DFT results

CsCl-type CoGa by r²SCAN => unit cell volume 23.00 Å³, number of formula units Z 1
Li4TaBiNb2O12 [R3] by SevenNet-0 (machine-learned potential) => unit cell volume (hexagonal axes, 60 atoms) 676.1 Å³
Ga₃Al₃P₄N₂ [#156] by PBEsol+SOC => conventional cell volume 201.9 Å³, number of atoms in the cell 12, volume per atom 16.82 Å³
octalithium stannate [#148] by PET-MAD-S 1.6 (machine-learned potential) => conventional cell volume (hexagonal axes, 45 atoms) 391.0 Å³, volume per atom 8.688 Å³
In₂WO₄ [#139] by r²SCAN => volume of the unit cell 234.6 Å³, number of formula units Z 2, volume per atom 16.76 Å³
Ti₆InGe [#38] by r²SCAN => cell volume V (Z = 2) 274.2 Å³, volume per atom 17.14 Å³
Ba₂CdZnO₂Se₂ [#156] by r²SCAN => conventional cell volume 194.2 Å³, number of atoms in the cell 8
magnesium tetraboride [#62] by AM05 => cell volume 176.4 Å³, number of atoms in the cell 20
niobium [#229] by GGA-PBEsol => volume of the conventional unit cell 34.85 Å³, number of atoms in the cell 2
In₃BP₂As₂ [#35] by r²SCAN => cell volume V (16 atoms) 364.3 Å³
LaBi₂O₄I [#123] by GGA-PBE => unit-cell volume (8 atoms) 161.0 Å³
PbGa3Te4 [C2/m] by r2SCAN+rVV10 => cell volume (32 atoms) 1033 Å³
AlBN₂ [#187] by DFT-LDA => volume of the unit cell 141.9 Å³, number of formula units Z 3
TiS2 [P-3m1] by DFT-LDA => unit-cell volume 51.64 Å³, number of formula units Z 1
ZrTaNb₂Ge₂ [#99] by r2SCAN+rVV10 => volume of the unit cell 105.9 Å³, number of formula units Z 1
CaIn2Se4 [P-42m] by PBEsol+D3(BJ) => unit cell volume 208.2 Å³, number of atoms in the cell 7